Simulation summary

formula & symmetry & system & method & remark & result & experiment \\
\hline
YPtZn4 & Cmcm & - & r2SCAN & - & states at the Fermi level 0.45 per eV per atom & - \\
CuAgAl2S3Te & Pm & - & LDA & doubtful: it includes the strain energy of another functional's geometry & formation energy -0.60 eV per atom & - \\
Sc2RuAl & P4/mmm & - & r2SCAN & - & states at the Fermi level per eV per atom of its element (Sc 3d) 0.41; states at the Fermi level per eV per atom of its element (Ru 4d) 0.26; states at the Fermi level per eV per atom of its element (Al 3p) 0.28 & - \\
Y3BiO7 & P-1 & - & r2SCAN & - & highest phonon frequency 686 cm-1; mean phonon frequency 321 cm-1; Debye temperature of the mean phonon frequency 615 K; widest phonon gap 0 cm-1; zero point energy 59.7 meV/atom; isochoric specific heat at 298 K 0.374 J/(g K) & - \\
Pb3SiGe4 & Amm2 & - & r2SCAN & metallic, and in good metals electrons carry most of the heat; the lattice part leaves out scattering by electrons, so may be too high & lowest optical phonon at the zone centre (negative if imaginary) 23.61 cm⁻¹; mean lattice thermal conductivity at 300 K 5.194 W/(m K); mean lattice thermal conductivity at 300 K with a single isotope of each element 5.322 W/(m K) & - \\
Ru2Co3Ag & P4/mmm & - & r2SCAN-L & - & spin polarisation near the Fermi level -22.48 %; largest spin moment on one atom 1.563 μB & - \\
Ba3Au4Ge4 & Immm & - & r2SCAN & - & states at the Fermi level per eV per atom of its element (Ba 5d) 0.54; states at the Fermi level per eV per atom of its element (Au 5d) 0.13; states at the Fermi level per eV per atom of its element (Ge 4s) 0.024; states at the Fermi level per eV per atom of its element (Ge 4p) 0.68 & - \\
Heusler Pd2TiSn & Fm-3m & - & r2SCAN & - & strongest Raman line 88 cm-1 & - \\
CuScSeTe & R3m & uniaxial strain ∥ [11-20]: -1.5% & HSE06 & - & computed band gap 0.61 eV & - \\
HgSnF6 & R-3 & - & r2SCAN & - & bulk modulus 21 GPa & - \\
ThRhSi3 & I4mm & - & r2SCAN & - & elastic constant (C11) 214 GPa; elastic constant (C12) 99.0 GPa; elastic constant (C13) 102 GPa; elastic constant (C33) 223 GPa; elastic constant (C44) 72.7 GPa; elastic constant (C66) 71.7 GPa & - \\
Lu2RuB6 & Pbam & - & r2SCAN & - & states at the Fermi level per eV per atom of its element (Lu 5d) 0.19; states at the Fermi level per eV per atom of its element (Lu 4f) 0.003; states at the Fermi level per eV per atom of its element (Ru 4d) 0.17; states at the Fermi level per eV per atom of its element (B 2p) 0.038 & - \\
titanium orthosilicate (TiSiO4) & P2/c & - & PBEsol & - & bulk modulus 262 GPa & - \\
InGaZnO4 & P2/m & N on O's site next to Sn on Ga's site, an ordered alloy & PBE0 & - & transition level above valence band (+1/0) 1.70 eV & - \\
DySCl & P21/c & at 600 K & r2SCAN & - & lattice thermal conductivity 1.4 W/(m K); isotopically pure lattice thermal conductivity 1.4 W/(m K); lattice thermal conductivity in 100 nm grains 1.2 W/(m K); lattice thermal diffusivity 0.83 mm²/s; isochoric heat capacity 1.66 MJ/(m³ K); heat capacity weighted anharmonic linewidth percent of frequency 5.1 & - \\
K2GaCl4F & P4/mmm & - & r2SCAN+rVV10 & - & mean electron effective mass 0.57 electron masses & - \\
Hf2WSe2Te4 & P3m1 & - & rVV10 & - & lowest optical phonon at the zone centre (negative if imaginary) 18.56 cm⁻¹ & - \\
Ba7Pd(BO3)6 & R-3 & - & r2SCAN+SOC & The holes are so heavy that they may hop rather than move in bands, which the calculation assumes & undoped Seebeck coefficient with scattering by density of states (900 K) 1134 μV/K & - \\
LaPd7Zn5 & Imm2 & - & r2SCAN & - & reflectance (450 nm) 52 %; reflectance (550 nm) 55 %; reflectance (633 nm) 56 %; reflectance (650 nm) 56 % & - \\
Bi2MgHfO6 & R3 & - & HSE06 & - & computed band gap 4.27 eV & - \\
Heusler FeCo2Ge & Fm-3m & - & PBEsol+DMFT & - & largest lasting moment of a d shell in the paramagnet 2.571 μB; largest instantaneous moment of a d shell 2.760 μB & - \\
WSSe on Mo0.25W0.75S2 & - & - & HSE06 with r2SCAN's spin-orbit shift & - & computed lower sheet's gap 2.048 eV; computed upper sheet's gap 1.904 eV & - \\
Hg2SnGeP4 & I-4 & - & r2SCAN & - & lowest optical phonon at the zone centre (negative if imaginary) 37.76 cm⁻¹ & - \\
Sn3SiGe4 & Cm & -3% uniaxial strain along [001] & r2SCAN & - & lowest optical phonon at the zone centre (negative if imaginary) 35.37 cm⁻¹ & - \\
CdZn6Te7 & R3m & - & Stillinger-Weber (force field) & - & elastic constant C44 17.69 GPa; Poisson's ratio (Hill average) 0.323; longitudinal speed of sound in a polycrystal 3.686 km/s; transverse speed of sound in a polycrystal 1.886 km/s; elastic Debye temperature 204.4 K & - \\
zinc-blende gallium(III) antimonide & - & interstitial Ca diffusion, q = +2 & HSE06 & - & migration barrier (in all three dimensions) 1.50 eV & - \\
LaF3 & P-3c1 & - & r2SCAN & - & bulk modulus 113 GPa & bulk modulus = 104.9 GPa (tysonite) \\
MgRuTeO6 & P42nm & - & r2SCAN & - & Neel temperature 22 K; mean field temperature 34 K; Curie Weiss temperature -69 K; magnon bandwidth 11 meV; fastest magnon speed 5.0 km/s; slowest magnon speed 3.7 km/s & - \\
ecandrewsite (zinc metatitanate) & - & interstitial H atom (H_i), at the chemical potential limit most favorable to the defect & r2SCAN with HSE06 band edges & further charges may be stable & formation energy with Fermi level at valence band top (charge +1) -1.95 eV; formation energy with Fermi level at valence band top (charge -1) 5.85 eV & - \\
Pd5Ag6 & C2/m & - & r2SCAN & - & mean Bader basin volume (Pd) 16.6 Å³; mean Bader basin volume (Ag) 16.8 Å³ & - \\
Sc6RuCu5 & Cmmm & - & r2SCAN & - & absorption of a small sphere in water (400 to 700 nm) 22 μm²/μm³; absorption of a small sphere in water (700 to 1350 nm) 10 μm²/μm³ & - \\
amorphous Se0.58Ga0.24Sb0.18 & - & - & r2SCAN+rVV10 & a learned potential made the glass & harmonic heat capacity (500 K) 0.290 J/(g K); harmonic heat capacity (600 K) 0.292 J/(g K) & - \\